First-principles data

formula; space group; functional; remark; result
Mg4CdHg5Te10; C2, No. 5; GGA-PBEsol; -; "volume of the unit cell 1359 Å³; number of formula units Z 2"
LaZrAs; P4/nmm, No. 129; GGA-PBE; -; "volume of the conventional unit cell (6 atoms) 150.2 Å³; volume per atom 25.03 Å³"
B8 BaO; -; r2SCAN+rVV10; -; "unit-cell volume 80.88 Å³; number of atoms in the cell 4"
spinel MgGa2O4; Fd-3m, No. 227; GGA-PBE; -; "unit cell volume 614.4 Å³; number of formula units Z 8; volume per atom 10.97 Å³"
SrCa4La3; Im-3m, No. 229; r2SCAN meta-GGA; -; "cell volume 670.5 Å³; number of atoms in the cell 16"
NiSn2P3; Cm, No. 8; PET-OMat-S (machine-learned potential); -; "volume of the conventional unit cell 536.8 Å³; number of formula units Z 4"
RbLiZrF6; P312; DFT-LDA; -; unit cell volume (9 atoms) 143.3 Å³
KNaTa2Se6; P4/mmm; SevenNet-l3i5 (machine-learned potential); -; "cell volume V 271.6 Å³; number of formula units Z 1"
Nb6AuIn; P4/mmm, No. 123; r2SCAN meta-GGA; -; "volume of the unit cell 146.5 Å³; number of atoms in the cell 8; volume per atom 18.31 Å³"
Sn2HgO2Cl2; C2/m; r2SCAN meta-GGA; -; conventional cell volume (14 atoms) 312.5 Å³
Pt3GeSe5; P21/m, No. 11; r2SCAN+rVV10; -; "volume of the unit cell 370.3 Å³; number of formula units Z 2; volume per atom 20.57 Å³"
SrCaCuSb; I-4m2, No. 119; HSE06 hybrid DFT; -; unit cell volume (8 atoms) 226.1 Å³
Cd3HgTe3S; Cm, No. 8; Stillinger-Weber (force field); -; "volume of the unit cell 503.4 Å³; number of formula units Z 2; volume per atom 31.46 Å³"
Nb2MnFe3; P63/mmc, No. 194; r2SCAN meta-GGA; -; "unit cell volume 165.0 Å³; number of formula units Z 2"
Cu4Ti3O8; R-3m; HSE06 hybrid DFT; -; "volume of the unit cell (hexagonal axes) 532.8 Å³; number of atoms in the cell 45"
La4AuSe3; P2/c; r2SCAN+rVV10; -; conventional cell volume (16 atoms) 458.7 Å³
AgGaO2; Pna21; r2SCAN meta-GGA; -; volume of the unit cell (Z = 4) 218.1 Å³
YAg2Al2; Fmmm, No. 69; PET-OMat-S (machine-learned potential); doubtful: it relaxed to a cell whose proportions differ from the given one's by over 8%; "unit cell volume 406.1 Å³; number of formula units Z 4"
Al4InNPAs3; Cm, No. 8; LC-ωPBE; -; "cell volume 395.0 Å³; number of formula units Z 2"
Al4Si3N8; P3m1, No. 156; r2SCAN meta-GGA; -; "unit cell volume (Z = 1) 156.4 Å³; volume per atom 10.43 Å³"
Rh2Ni2AsP; P4mm, No. 99; HSEsol; -; "volume of the unit cell 71.65 Å³; number of formula units Z 1"
Cu4TeSeS2; P1; r2SCAN meta-GGA; -; "volume of the conventional unit cell (16 atoms) 312.5 Å³; volume per atom 19.53 Å³"
MnGeSeTe; R3m, No. 160; MACE-MPA-0 (machine-learned potential); not the ground state; "unit cell volume (hexagonal axes, Z = 3) 287.4 Å³; volume per atom 23.95 Å³"
InAlSb2; P-4m2, No. 115; TPSS; -; "volume of the conventional unit cell 130.7 Å³; number of formula units Z 1"
BeBr2; Ibam, No. 72; revTPSS; it relaxed far from the starting structure; volume of the unit cell (12 atoms) 516.5 Å³
LuPt2Ga2; I4/mmm, No. 139; r2SCAN meta-GGA; -; "volume of the conventional unit cell 180.1 Å³; number of atoms in the cell 10; volume per atom 18.01 Å³"
TiAs2; P6422, No. 181; HSE06 hybrid DFT; -; cell volume (9 atoms) 145.2 Å³
Al3P2As; Cm; PET-MAD-S 1.6+D3(BJ) (machine-learned potential); -; unit-cell volume (24 atoms) 504.9 Å³
Y2SbTe; Fd-3m, No. 227; r2SCAN meta-GGA; -; volume of the conventional unit cell (64 atoms) 1903 Å³
Sc3Al5; Cmcm; r2SCAN meta-GGA; -; "unit cell volume (Z = 4) 598.4 Å³; volume per atom 18.70 Å³"
Ba2Zr7O16; R-3, No. 148; r2SCAN+rVV10; -; "cell volume V (hexagonal axes) 981.8 Å³; number of formula units Z 3"
PtZrO4; P-421m, No. 113; r2SCAN meta-GGA; -; volume of the conventional unit cell (Z = 2) 143.0 Å³